Simulation summary

1. zircon-type hafnium(IV) silicate in No. 141, migration of the F$_{\mathrm{O}}$–V$_{\mathrm{O}}$ pair, q=+1: HSE06 3D migration barrier 4.30 eV, highest transition state energy for dopant hopping 4.17 eV
2. θ-aluminum(III) oxide, diffusion of interstitial Ni, q=+2, unpaired electrons: 2: HSE06 (remark: this method missed its lab check) migration barrier along [0 1 0] 0.53 eV